With r2SCAN, we obtain for a neutral vacancy on the indium sublattice (site 3 of 3) in In5S7 (C2/m) (36-atom supercell) an electronic DOS in a window of about ±0.4 eV centered on the Fermi energy of 0.021 states/eV per atom. Calculations on a substitutional sulfur impurity at the selenium site in Hf4AlC2Se (P-6m2) (1 out of 4) with PBEsol yield an electronic DOS in a window of about ±0.4 eV centered on the Fermi energy of 0.248 states/eV per atom. Calculations on a neutral gold-on-silver antisite defect (10-fold site) in Au8Ag3Ga2 (Cmmm) (26-atom supercell) with PBEsol yield an electronic DOS in a window of about ±0.4 eV centered on the Fermi energy of 0.300 states/eV per atom. With r2SCAN, we obtain for Ta4ReWTiMn (Pmm2) an electronic DOS in a window of about ±0.4 eV centered on the Fermi energy of 0.675 states/eV per atom.